Hf2S3Se3Sn in P3m1 (biaxially strained by -1.5% in the (0001) plane) was studied in r²SCAN+D3(BJ), where its strain perpendicular to the (0001) plane equals 0.774 %.
Within r²SCAN+D3(BJ), NbSe8Sn2Ti in P3m1 (biaxially strained by -2% in the (0001) plane) is found to have a strain perpendicular to the (0001) plane of 1.202 %.
Within r²SCAN+D3(BJ), 4H-stannic sulfide (biaxially strained by +2% in the (0001) plane) is found to have a strain perpendicular to the (0001) plane of -1.531 %.